Computed values

When AlB2N3 in Cmc2_1, No. 36 is calculated with MN12-SX, the calculated band gap is 5.93 eV.
When ordered Hf0.25Zr0.75CoPtIn in P-43m, No. 215 (collinear uudd ordering) is calculated with DFT-LDA, the density of states within about 0.4 eV of the Fermi level is 0.772 states/eV per atom and the largest spin moment on one atom is 0.805 μB.
We ran r²SCAN on CuNb4Si in P4/mcc, No. 124 and found that its resistivity times mean free path along worst axis is 20.7 ×10⁻¹⁶ Ω m².
When AuCaRhSi2 in I-4m2, No. 119 is calculated with r²SCAN, the plasma frequency is 4.72 eV, the rms Fermi velocity is 5.14 ×10⁵ m/s, the resistivity times mean free path is 12.1 ×10⁻¹⁶ Ω m², the lowest plasma frequency is 4.68 eV, the highest plasma frequency is 4.74 eV and the resistivity times mean free path along best axis is 11.3 ×10⁻¹⁶ Ω m².
When NaAgCu2Se2 in P-3m1 is calculated with HSE, the calculated least direct gap is 0.60 eV, the calculated band gap with spin-orbit coupling is 0.46 eV and the calculated least direct gap with spin-orbit coupling is 0.57 eV.
We ran r²SCAN on O 1s in tetragonal Ba2MgO7Si2 (reference: IrO2, in space group 136) and found that its binding energy from the valence band top is 528.43 eV, its binding energy shift is -1.57 eV, its initial state part of the shift is -4.18 eV and its screening part of the shift is 2.61 eV.
When AsIn3P2 in Cc, No. 9 is calculated with HSE06 with spin–orbit coupling, the undoped conductivity over relaxation time (best conducting, 600 K) is 0.00017 ×10¹⁸ per Ω m s, the undoped conductivity over relaxation time (best conducting, 900 K) is 0.0090 ×10¹⁸ per Ω m s, the undoped conductivity over relaxation time (second, 600 K) is 0.00017 ×10¹⁸ per Ω m s, the undoped conductivity over relaxation time (second, 900 K) is 0.0088 ×10¹⁸ per Ω m s, the undoped conductivity over relaxation time (third, 600 K) is 0.00017 ×10¹⁸ per Ω m s and the undoped conductivity over relaxation time (third, 900 K) is 0.0088 ×10¹⁸ per Ω m s.
When C2RuU2 in I4/mmm, No. 139 is calculated with r²SCAN, the permittivity at 633 nm (ε1) is 1.6 and the permittivity at 633 nm (ε2) is 22.
We ran r²SCAN on IrMo3Zr2 in P6_3/mmc, No. 194 and found that its field gradient Vzz (Zr) is -1.55 ×10²¹ V/m², its field gradient's asymmetry (Zr) is 0.00, its quadrupole coupling size (Zr) is 6.58 MHz, its highest NQR line (Zr) is 1.97 MHz, its field gradient Vzz (Mo) is -7.63 ×10²¹ V/m² and its field gradient's asymmetry (Mo) is 0.10.
We ran r2SCAN+U+rVV10 on Cl8CsGeMn2 in P-3, No. 147 and found that its net moment is 0.75 μB per atom.
When BaMn2O7Tb2 in C2/m, No. 12 is calculated with r2SCAN+U, the mean Bader basin volume (Ba) is 20.9 Å³, the mean Bader basin volume (Tb) is 14.0 Å³, the mean Bader basin volume (Mn) is 7.6 Å³ and the mean Bader basin volume (O) is 12.6 Å³.
When Br6PdSe2 in P-1, No. 2 is calculated with r2SCAN+rVV10, the energy of formation is -0.24 eV per atom.